Calculated properties

Formula & Symmetry & Method & Remark & Ratio of the best direction's lattice thermal conductivity to the worst's at 300 K by the Boltzmann equation in HSE06 & Lattice thermal conductivity in its worst direction at 300 K by the Boltzmann equation in HSE06 [W/(m K)] & Mean lattice thermal conductivity at 300 K by the Boltzmann equation in HSE06 [W/(m K)] & Mean lattice thermal conductivity in HSE06 at 300 K in grains of 20 nm [W/(m K)] \\
\hline
YNiF5 & C2/c & Boltzmann equation in the hybrid HSE06 & without scattering by spins & 1.92 & 3.72 & 5.06 & 2.88 \\